Calculated properties

Compound & System & Functional & Calculated gap at face [eV] \\
\hline
gamma-MnS & (21-30) slab, outermost layer MnS, subsurface MnS & r2SCAN & 2.23 \\